Calculated properties

Calculations on interstitial H in rhombohedral YOF (R-3m) with hybrid DFT (HSE06) yield a transition level (+/-) above E_v of 3.98 eV and a transition level (+/-) below E_c of 2.66 eV. Calculations on a native Ga interstitial (Gaᵢ) in monoclinic gallium sesquitelluride (Cc, No. 9) with DD-RSH-CAM yield a transition level (3+/+) above E_v of 0.46 eV and a transition level (3+/+) below E_c of 1.03 eV. With DFT (r2SCAN), we obtain for Cl on Se's site next to In on Zn's site in zinc-blende ZnSe (F-43m) a transition level (2+/0) above E_v of 1.22 eV. With hybrid DFT (HSE06), we obtain for Nb vacancy in NbSbO4 (Pna21) (remark: further charges may be stable) a transition level (3+/-) above E_v of 1.11 eV, a transition level (3+/-) below E_c of 2.62 eV, a transition level (-/3-) above E_v of 1.26 eV, a transition level (-/3-) below E_c of 2.47 eV, a transition level (3-/5-) above E_v of 1.62 eV and a transition level (3-/5-) below E_c of 2.11 eV. With DFT (r2SCAN), we obtain for the Ge-P pair (GeSi–PSi) in beta-trisilicon tetranitride (P6₃/m, No. 176) a transition level (+/-) above E_v of 3.29 eV. Calculations on an O vacancy defect (Va(O)) in monoclinic Zn₄V₂O₉ (P2₁, No. 4) (Wyckoff position 2a (0.01, 0.18, 0.08)) with DD-RSH-CAM (remark: further charges may be stable) yield a double donor level (2+/+) above E_v of 2.60 eV, a double donor level (2+/+) below E_c of 3.05 eV and a donor level (+/0) above E_v of 5.49 eV. With r2SCAN with HSE06 band edges, we obtain for substitutional Cl on the O site (ClO) in rhombohedral Li₇TaO₆ (R3, No. 146) (Wyckoff position 9b at (0.06, 0.35, 0.93)) (remark: further charges may be stable) a donor level (+/0) above E_v of 5.20 eV and a donor level (+/0) below E_c of 0.89 eV. Calculations on a native Te interstitial (Teᵢ) in trigonal indium tellurate (P321, No. 150) with hybrid DFT (HSE06) yield a transition level (6+/4+) above E_v of 0.66 eV and a transition level (6+/4+) below E_c of 2.43 eV. Calculations on substitutional Mg on the Cu site (MgCu) in tetragonal AgCuZnSnTe₄ (I-4, No. 82) with hybrid DFT (HSE06) yield a donor level (+/0) above E_v of 0.44 eV and a donor level (+/0) below E_c of 0.00 eV. With hybrid DFT (HSE06), we obtain for Si on Se's site in SiSe2 (P21/c) (site 4e at 0.16 0.03 0.2) a double donor level (2+/+) above E_v of 0.02 eV, a double donor level (2+/+) below E_c of 3.07 eV, a donor level (+/0) above E_v of 0.50 eV, a donor level (+/0) below E_c of 2.59 eV, an acceptor level (0/-) above E_v of 2.27 eV and an acceptor level (0/-) below E_c of 0.82 eV. With hybrid DFT (HSE06), we obtain for the N-vacancy pair (NC–VSi) in 4H-carborundum (P6₃mc, No. 186) (remark: N_C–v_Si can rearrange into a lower defect) a donor level (+/0) above E_v of 0.02 eV, a donor level (+/0) below E_c of 3.12 eV, an acceptor level (0/-) above E_v of 1.46 eV, an acceptor level (0/-) below E_c of 1.68 eV, a double acceptor level (-/2-) above E_v of 2.30 eV and a double acceptor level (-/2-) below E_c of 0.84 eV. With hybrid DFT (HSE06), we obtain for a native O interstitial (Oᵢ) in α-PbO2-type germanium(IV) oxide (remark: further charges may be stable) a donor level (+/0) above E_v of 1.37 eV and a donor level (+/0) below E_c of 2.61 eV. With r2SCAN with HSE06 band edges, we obtain for Ca vacancy in CaZnF4 (I41/a) a transition level (0/2-) above E_v of 1.14 eV and a transition level (0/2-) below E_c of 6.61 eV. Calculations on the Mg-S pair (MgAl–SN) in wurtzite aluminium nitride with DFT (r2SCAN) (remark: at or just beyond a band edge in HSE06) yield an acceptor level (0/-) above E_v of 5.07 eV. Calculations on substitutional O on the P site (OP) in rhombohedral HgGa₄P₄Se (R3m, No. 160) (Wyckoff position 3a (0, 0, 0.05)) with hybrid DFT (HSE06) yield a transition level (+/-) above E_v of 0.87 eV and a transition level (+/-) below E_c of 0.77 eV.